Simulation summary

tetragonal ScHf2Al2 (P4/mbm, No. 127); r²SCAN; B_0 107 GPa
monoclinic ordered Ga2S0.5Se2.5 (C2/m, No. 12); PET-OMAD-S (machine-learned potential); Voigt–Reuss–Hill shear modulus 18.62 GPa; E_VRH 48.31 GPa; Poisson's ratio ν_H in the Hill approximation 0.297; longitudinal sound speed in the polycrystalline material 3.404 km s⁻¹; transverse acoustic velocity v_T in polycrystalline form 1.829 km s⁻¹; θ_D^el 220.2 K
rhombohedral CdZnTeSe (R3m, No. 160), mobile holes (h⁺); HSE06 with spin–orbit coupling; thermoelectric power at 600 K and a carrier density of 1e+18 cm⁻³ 505 μV/K; thermoelectric power at 600 K and a carrier density of 1e+19 cm⁻³ 314 μV/K; thermoelectric power at 600 K and a carrier density of 1e+20 cm⁻³ 159 μV/K; thermoelectric power at 600 K and a carrier density of 1e+21 cm⁻³ 56 μV/K
tetragonal Y3ZnAl2 (P4/mmm, No. 123); r²SCAN (remark: metallic, and in good metals electrons carry most of the heat); electronic thermal conductivity κ_e at 300 K estimated using the Wiedemann-Franz law 23 W m⁻¹ K⁻¹; Pugh's ductility index (B/G) 1.55; longitudinal wave velocity 5.17 km s⁻¹; shear sound velocity 3.04 km s⁻¹; Debye sound velocity v_D 3.37 km s⁻¹; Debye characteristic temperature 352 K; minimal lattice thermal conductivity (k_min) 0.77 W m⁻¹ K⁻¹